AuSn2Bi [R3m] by r2SCAN+rVV10 => mean atoms-in-molecules (AIM) basin volume for Au 25.7 Å^3, mean atoms-in-molecules (AIM) basin volume for Sn 24.3 Å^3, mean atoms-in-molecules (AIM) basin volume for Bi 33.2 Å^3